First-principles data

| Formula | Space group | Method | Result |
|---|---|---|---|
| Na2Te4O9 | P-1 | r2SCAN | unit cell volume 469.2 Å³; number of formula units Z 2 |
| In$_4$Bi | C2/m, monoclinic | PBEsol | cell volume V 269.5 Å³; number of formula units Z 2 |